DFT results

Ag6IF12 (R-3, rhombohedral) by DFT (r2SCAN) → volume of the unit cell (hexagonal axes) 913.1 Å³, number of formula units Z 3
Sn2Pb3MgTe6 (P3m1, trigonal) by DFT (r2SCAN) → volume of the unit cell 391.3 Å³, number of atoms in the cell 12
Na2AgAsS4 (Pmn21, orthorhombic) by PET-OMat-S (machine-learned potential) → volume of the unit cell (Z = 2) 410.1 Å³, volume per atom 25.63 Å³
antifluorite dipotassium telluride by DFT (LDA) → volume of the unit cell (12 atoms) 504.6 Å³, volume per atom 42.05 Å³
Al4CrO10H5 (Cm, monoclinic) by r²SCAN+rVV10 → volume of the unit cell 318.0 Å³, number of formula units Z 2
K2ClBr (R-3m) by DFT (r2SCAN) → volume of the unit cell (hexagonal axes) 402.0 Å³, number of formula units Z 3
CuBa2TeO6 (C2/m, monoclinic) by revPBE+D3 → volume of the unit cell (40 atoms) 581.2 Å³
NbSSe (R3m, rhombohedral) by PBE+D3(BJ) → volume of the unit cell (hexagonal axes) 177.1 Å³, number of atoms in the cell 9